Simulation summary

ZrNb8 (P-31m) by DFT (r2SCAN) → net magnetic moment 0.00 μB/formula unit
Mo1 Re1 Te4 (P$\bar{6}$m2) by WC → net magnetic moment 0.32 μB/formula unit
In1 Pd1 Ti1 (P$\bar{6}$2m) by vdW-DF (remark: doubtful) → net magnetic moment 0.23 μB/formula unit
Ba2CoNi3Si4 (P-4m2) by DFT (PBEsol) → net magnetic moment 0.00 μB/formula unit
AgH2As3O9 (P-1) by r2SCAN+rVV10 → net magnetic moment 0.00 μB/formula unit
Cs2 O12 Sn2 W3 (P2$_{1}$3) by DFT (r2SCAN) → net magnetic moment 0.00 μB/formula unit
Li1 Na1 O4 Ta2 (R3m) by DFT (r2SCAN) → net magnetic moment 0.00 μB/formula unit
Ba1 Be2 N4 W1 (P31c) by DFT (r2SCAN) → net magnetic moment 0.00 μB/formula unit
Cd2 Li3 Mg1 P3 (I$\bar{4}$m2) by DFT (r2SCAN) → net magnetic moment 0.00 μB/formula unit
BaAg2SnS4 (I222) by r2SCAN+rVV10 → net magnetic moment 0.00 μB/formula unit
SmRh3 (R-3m) by DFT (PBE) (remark: 4f moments left out) → net magnetic moment 0.00 μB/formula unit
La2Zn2Cl (R-3m) by DFT (r2SCAN) (remark: the magnetic order is undecided) → net magnetic moment 0.58 μB/formula unit
Hg4SiO4 (C2/c) by r2SCAN+rVV10 → net magnetic moment 0.00 μB/formula unit
VNbO4 (Cmmm) by SCAN (remark: other calculations of this phase find no net moment) → net magnetic moment 1.94 μB/formula unit
Cr1 F4 Li2 (C2/m) by DFT (r2SCAN) → net magnetic moment 0.00 μB/formula unit
Ca1 Ga1 Ge1 (P6$_{3}$/mmc) by DFT (r2SCAN) → net magnetic moment 0.00 μB/formula unit
Cu1 Li1 Se1 (P6$_{3}$mc) by DFT (PBE) → net magnetic moment 0.00 μB/formula unit
AgCuI2 (P-4m2) by DFT (r2SCAN) → net magnetic moment 0.00 μB/formula unit
Ba40MoCBi15O15 (Cm) by r2SCAN+rVV10 → net magnetic moment 0.00 μB/formula unit
K2 Mo1 O4 (I$\bar{4}$2d) by DFT (r2SCAN) → net magnetic moment 0.00 μB/formula unit
Al1 Nb1 (P4/mmm) by DFT (r2SCAN) → net magnetic moment 0.00 μB/formula unit
Cs1 K1 Mo2 S6 (P1) by DFT (r2SCAN) → net magnetic moment 0.00 μB/formula unit
olivine-type CoLiAsO4 by r2SCAN+U → net magnetic moment 0.00 μB/formula unit
Ge1 Ti2 (P$\bar{6}$2m) by DFT (r2SCAN) → net magnetic moment 0.00 μB/formula unit
Ge1 Nb1 P4 Si1 (R3m) by r2SCAN+D4 (remark: the magnetic order is undecided) → net magnetic moment 0.61 μB/formula unit
Hf1 N2 V1 (R3m) by hybrid DFT (HSE06) (remark: another spin order may be lower) → net magnetic moment 1.65 μB/formula unit
Mg1 N1 Na1 (P$\bar{4}$2$_{1}$m) by DFT (r2SCAN) → net magnetic moment 0.00 μB/formula unit
Co2Al3 (I4/mmm) by DFT (LDA) (remark: other calculations of this phase find no net moment) → net magnetic moment 0.58 μB/formula unit
O6 Pb3 U1 (Pnma) by DFT (r2SCAN) → net magnetic moment 0.00 μB/formula unit
beta-PtO2 (Pnnm) by DFT (PBE) → net magnetic moment 0.00 μB/formula unit
Co2 In1 Y1 (Pmma) by DFT (r2SCAN) (remark: other calculations of this phase find no net moment) → net magnetic moment 3.27 μB/formula unit
CaCo2O4 (C2/c) by DFT (PBE) (remark: not the ground state) → net magnetic moment 0.00 μB/formula unit